Calculated properties

| formula | space group | functional | remark | result |
|---|---|---|---|---|
| D019 Fe3Sn | P63/mmc | DFT-PBE | - | total magnetic moment per formula unit 6.93 μB |
| Ba4IrO6 | R-3c | HSEsol | other calculations of this phase find no net moment | total spin moment per formula unit 1.00 μB |
| V2AgAl | P4/nmm | DFT (r2SCAN) | - | net magnetic moment 0.00 μB/formula unit |
| Cs2RuF6 | Fm-3m | LAK | another spin order may be lower | net moment 2.00 μB/formula unit |
| thiogallate-type cadmium aluminum sulfide | - | DFT (r2SCAN) | - | total magnetic moment per formula unit 0.00 μB |
| VSe (vanadium(II) selenide) | P63/mmc | DFT (r2SCAN) | not the ground state | net moment 2.99 μB/formula unit |
| tetrataenite (NiFe) | - | PW91 | - | magnetic moment 3.24 μB/formula unit |
| GaMo4S8 | F-43m | LAK | - | total magnetic moment 1.00 μB/formula unit |
| ZrMnIr | Imma | DFT (r2SCAN) | - | total spin moment 0.00 μB per formula unit |
| TiMnFeSb | F-43m | DFT (r2SCAN) | - | magnetic moment per formula unit 4.31 μB |
| Rb3KPd2Te2O10 | P21/m | DFT (r2SCAN) | - | total magnetic moment 0.00 μB/formula unit |
| Be15AlSi16As32 | I-4 | DFT (r2SCAN) | - | total magnetic moment 0.00 μB/formula unit |
| PbSnS2 | R-3m | HSEsol | - | total magnetic moment 0.00 μB/formula unit |
| Li17RhTa18O36 | P-3m1 | HSEsol | the magnetic order is undecided | magnetic moment 2.00 μB/formula unit |
| K3PtAu3 | Cmcm | r2SCAN+rVV10 | - | net moment per formula unit 0.00 μB |
| Hf(CN2)2 (hafnium carbodiimide) | C2/m | DFT (r2SCAN) | - | net magnetic moment 0.00 μB per formula unit |
| SrCa3Ni13 | R3m | DFT (r2SCAN) | - | total spin moment per formula unit 5.3 μB |
| Ca3SnSe4 | R-3m | r2SCAN+rVV10 | - | total spin moment 0.00 μB/formula unit |
| La3Al2Sn2 | Immm | r2SCAN+rVV10 | - | total spin moment 0.00 μB per formula unit |
| O3-NaVO2 | - | r2SCAN+rVV10 | - | total magnetic moment per formula unit 0.00 μB |
| TiCu6Al6 | Immm | DFT (r2SCAN) | - | net moment per formula unit 0.00 μB |
| Ni2TiSn | Fm-3m | DFT (r2SCAN) | - | net magnetic moment 0.00 μB per formula unit |
| V2BeP | P21/m | DFT (r2SCAN) | - | net moment per formula unit 0.00 μB |
| La3SbO3 | C2/m | r2SCANh | - | net magnetic moment 0.00 μB/formula unit |